First-principles data

r2SCAN+rVV10 run on orthorhombic HfSi2(010) covered by hexagonal AuSn(0001), coincidence cell 2 finished: shortest interfacial contact distance = 2.47 Å
r2SCAN+rVV10 run on Ia-3 In2O3(100) on Fd-3m Ca2Ta2O7(100) finished: shortest interfacial contact distance = 1.87 Å
r2SCAN+rVV10 run on cubic AlP(110) covered by face-centered cubic Al(110) finished: shortest interfacial contact distance = 2.34 Å, interface dipole potential step ΔV = -0.430 eV
r2SCAN+rVV10 run on tetragonal Pb2ZrTiO6(100) [perovskite (110)] covered by cubic HfC(100) finished: shortest interfacial contact distance = 2.07 Å, interface dipole potential step ΔV = 0.30 eV
r2SCAN+rVV10 run on cubic MnS(100) covered by cubic LuS(100) finished: shortest interfacial contact distance = 2.66 Å, interface dipole potential step ΔV = -0.45 eV
r2SCAN+rVV10 run on rhombohedral Sb2Te2Se(0001) covered by orthorhombic Mo2C(101) finished: shortest interfacial contact distance = 2.70 Å, interface dipole potential step ΔV = -0.67 eV
r2SCAN+rVV10 run on orthorhombic Sb2S3(100) covered by hexagonal TaSi2(10-10) finished: shortest interfacial contact distance = 2.17 Å, interface dipole potential step ΔV = -1.09 eV
r2SCAN+rVV10 run on I41/amd Sn(101) on P-3m1 AgScSe2(10-10) finished: shortest interfacial contact distance = 2.73 Å
r2SCAN+rVV10 run on tetragonal BaS3(001) covered by tetragonal WSi2(001) finished: shortest interfacial contact distance = 2.11 Å, interface dipole potential step ΔV = -0.35 eV
r2SCAN+rVV10 run on cubic CdS(100) covered by 3C-Ag(100), coincidence cell 2 finished: shortest interfacial contact distance = 2.70 Å, interface dipole potential step ΔV = -0.360 eV
r2SCAN+rVV10 run on tetragonal Cu2ZnGeS4(110) covered by CsCl-type TiTc(110) finished: shortest interfacial contact distance = 2.28 Å, interface dipole potential step ΔV = -0.791 eV
r2SCAN+rVV10 run on Fm-3m Co2FeAl(110) on I-42d CuInSe2(110) finished: shortest interfacial contact distance = 2.34 Å, interface dipole potential step ΔV = 0.366 eV
r2SCAN+rVV10 run on cubic BP(110) covered by cubic Yb(110), coincidence cell 3 finished: shortest interfacial contact distance = 2.37 Å, interface dipole potential step ΔV = -2.57 eV
r2SCAN+rVV10 run on Pnma Nb2C(100) on P3121 Se(10-10) finished: shortest interfacial contact distance = 2.56 Å, interface dipole potential step ΔV = -1.80 eV
r2SCAN+rVV10 run on cubic RuSe2(100) covered by orthorhombic Cu2GeTe3(010) finished: shortest interfacial contact distance = 2.36 Å, interface dipole potential step ΔV = -0.05 eV
r2SCAN+rVV10 run on tetragonal AlGaAs2(001) [zincblende (100)] covered by tetragonal NbPd3(001) finished: shortest interfacial contact distance = 2.59 Å, interface dipole potential step ΔV = 0.06 eV